First-principles data

1. zinc blende aluminium arsenide [F-43m, #216], substitutional Te on the As site next to a H interstitial defect: HSE06 (remark: Te_As–H_i(+2) is lower with its parts further apart) net spin moment at charge +2 0 Bohr magnetons
2. K2Ba(CO3)2 [R-3m]: r²SCAN average volume per atom 16.2 Å³/atom
3. ZrTiV<sub>4</sub> [F-43m, #216]: AM05 average volume per atom 15.2 Å³/atom
4. CdBeZn2S4 [P3m1], on the lattice of MgBeZn2S4: HSE06 lowest zone-centre optic mode frequency (negative when imaginary) 42.22 1/cm